First-principles data

Q: What does r2SCAN+rVV10 give for niobium triselenide (NbSe3) (No. 11)?
A: The isochoric molar heat capacity at 50 K is 26.4 J/(mol K), the isochoric molar heat capacity at 100 K is 62.4 J/(mol K), the isochoric molar heat capacity at 200 K is 87.2 J/(mol K), the isochoric molar heat capacity at 298 K is 93.6 J/(mol K), the isochoric molar heat capacity at 600 K is 98.4 J/(mol K) and the isochoric molar heat capacity at 1000 K is 99.2 J/(mol K).

Q: What does r2SCAN give for NaMnP (No. 129)?
A: The isochoric molar heat capacity at 50 K is 14.7 J/(mol K), the isochoric molar heat capacity at 100 K is 41.4 J/(mol K), the isochoric molar heat capacity at 200 K is 63.0 J/(mol K), the isochoric molar heat capacity at 298 K is 69.0 J/(mol K), the isochoric molar heat capacity at 600 K is 73.2 J/(mol K) and the isochoric molar heat capacity at 1000 K is 74.4 J/(mol K).

Task: estimate the r2SCAN+U result for CeVO3 (P21/c).
Answer: isochoric molar heat capacity at 50 K 14.5 J/(mol K), isochoric molar heat capacity at 100 K 41.0 J/(mol K), isochoric molar heat capacity at 200 K 80.0 J/(mol K), isochoric molar heat capacity at 298 K 99.5 J/(mol K), isochoric molar heat capacity at 600 K 117.0 J/(mol K) and isochoric molar heat capacity at 1000 K 122.0 J/(mol K)
Experimentally, CeVO3 (Pnma) has a heat capacity of 108.6 J/(mol K) (298 K).

Task: estimate the r2SCAN result for Cu2Cd Laves phase (No. 194).
Answer: isochoric molar heat capacity at 50 K 29.4 J/(mol K), isochoric molar heat capacity at 100 K 54.6 J/(mol K), isochoric molar heat capacity at 200 K 68.7 J/(mol K), isochoric molar heat capacity at 298 K 72.0 J/(mol K), isochoric molar heat capacity at 600 K 74.1 J/(mol K) and isochoric molar heat capacity at 1000 K 74.7 J/(mol K)

Q: What does r2SCAN give for LiInF4 (Pbcn)?
A: The isochoric molar heat capacity at 50 K is 21.0 J/(mol K), the isochoric molar heat capacity at 100 K is 57.0 J/(mol K), the isochoric molar heat capacity at 200 K is 104.4 J/(mol K), the isochoric molar heat capacity at 298 K is 124.8 J/(mol K), the isochoric molar heat capacity at 600 K is 142.8 J/(mol K) and the isochoric molar heat capacity at 1000 K is 147.0 J/(mol K).

Task: estimate the r2SCAN result for K3BiO4 (No. 2).
Answer: isochoric molar heat capacity at 50 K 52.0 J/(mol K), isochoric molar heat capacity at 100 K 107.2 J/(mol K), isochoric molar heat capacity at 200 K 153.6 J/(mol K), isochoric molar heat capacity at 298 K 173.6 J/(mol K), isochoric molar heat capacity at 600 K 192.0 J/(mol K) and isochoric molar heat capacity at 1000 K 196.8 J/(mol K)

Task: estimate the r2SCAN+rVV10 result for RbTbSe2 (No. 166).
Answer: isochoric molar heat capacity at 50 K 46.8 J/(mol K), isochoric molar heat capacity at 100 K 79.2 J/(mol K), isochoric molar heat capacity at 200 K 94.0 J/(mol K), isochoric molar heat capacity at 298 K 97.2 J/(mol K), isochoric molar heat capacity at 600 K 99.2 J/(mol K) and isochoric molar heat capacity at 1000 K 99.6 J/(mol K)

Q: What does r2SCAN give for KGa3 (I-4m2)?
A: The isochoric molar heat capacity at 50 K is 42.4 J/(mol K), the isochoric molar heat capacity at 100 K is 74.4 J/(mol K), the isochoric molar heat capacity at 200 K is 91.6 J/(mol K), the isochoric molar heat capacity at 298 K is 96.0 J/(mol K), the isochoric molar heat capacity at 600 K is 98.8 J/(mol K) and the isochoric molar heat capacity at 1000 K is 99.6 J/(mol K).

Q: What does r2SCAN give for Ba2PbB6O12 (R-3c)?
A: The isochoric molar heat capacity at 50 K is 90 J/(mol K), the isochoric molar heat capacity at 100 K is 170 J/(mol K), the isochoric molar heat capacity at 200 K is 256 J/(mol K), the isochoric molar heat capacity at 298 K is 319 J/(mol K), the isochoric molar heat capacity at 600 K is 430 J/(mol K) and the isochoric molar heat capacity at 1000 K is 483 J/(mol K).

Q: What does r2SCAN give for V2CP MAX phase?
A: The isochoric molar heat capacity at 50 K is 3.6 J/(mol K), the isochoric molar heat capacity at 100 K is 24.0 J/(mol K), the isochoric molar heat capacity at 200 K is 58.8 J/(mol K), the isochoric molar heat capacity at 298 K is 76.0 J/(mol K), the isochoric molar heat capacity at 600 K is 92.4 J/(mol K) and the isochoric molar heat capacity at 1000 K is 97.2 J/(mol K).

Task: estimate the r2SCAN result for KNaLaTaO5 (No. 129).
Answer: isochoric molar heat capacity at 50 K 42.3 J/(mol K), isochoric molar heat capacity at 100 K 95.4 J/(mol K), isochoric molar heat capacity at 200 K 154.8 J/(mol K), isochoric molar heat capacity at 298 K 182.7 J/(mol K), isochoric molar heat capacity at 600 K 211.5 J/(mol K) and isochoric molar heat capacity at 1000 K 219.6 J/(mol K)

Q: What does r2SCAN+U give for CoMoO3(SeO3)·H2O (No. 2)?
A: The isochoric molar heat capacity at 50 K is 34 J/(mol K), the isochoric molar heat capacity at 100 K is 86 J/(mol K), the isochoric molar heat capacity at 200 K is 158 J/(mol K), the isochoric molar heat capacity at 298 K is 199 J/(mol K), the isochoric molar heat capacity at 600 K is 252 J/(mol K) and the isochoric molar heat capacity at 1000 K is 272 J/(mol K).

Q: What does r2SCAN give for DyCr4Al8 (No. 139)?
A: The isochoric molar heat capacity at 50 K is 40 J/(mol K), the isochoric molar heat capacity at 100 K is 144 J/(mol K), the isochoric molar heat capacity at 200 K is 254 J/(mol K), the isochoric molar heat capacity at 298 K is 289 J/(mol K), the isochoric molar heat capacity at 600 K is 315 J/(mol K) and the isochoric molar heat capacity at 1000 K is 321 J/(mol K).

Q: What does r2SCAN give for Sr2Sn3O8 (C2/m)?
A: The isochoric molar heat capacity at 50 K is 42 J/(mol K), the isochoric molar heat capacity at 100 K is 108 J/(mol K), the isochoric molar heat capacity at 200 K is 204 J/(mol K), the isochoric molar heat capacity at 298 K is 255 J/(mol K), the isochoric molar heat capacity at 600 K is 303 J/(mol K) and the isochoric molar heat capacity at 1000 K is 316 J/(mol K).

Q: What does r2SCAN+rVV10 give for (O2)SnF5 (C2)?
A: The isochoric molar heat capacity at 50 K is 48.8 J/(mol K), the isochoric molar heat capacity at 100 K is 96.0 J/(mol K), the isochoric molar heat capacity at 200 K is 143.2 J/(mol K), the isochoric molar heat capacity at 298 K is 164.0 J/(mol K), the isochoric molar heat capacity at 600 K is 185.6 J/(mol K) and the isochoric molar heat capacity at 1000 K is 192.8 J/(mol K).

Q: What does r2SCAN+rVV10 give for MgSnAsP (I212121)?
A: The isochoric molar heat capacity at 50 K is 26.4 J/(mol K), the isochoric molar heat capacity at 100 K is 53.6 J/(mol K), the isochoric molar heat capacity at 200 K is 81.2 J/(mol K), the isochoric molar heat capacity at 298 K is 90.4 J/(mol K), the isochoric molar heat capacity at 600 K is 97.2 J/(mol K) and the isochoric molar heat capacity at 1000 K is 98.8 J/(mol K).